First-principles data

HSE06 gives ordered Hf0.5Ti0.5O2 (P2/c) a calculated smallest direct band-gap energy E_g,dir of 5.05 eV.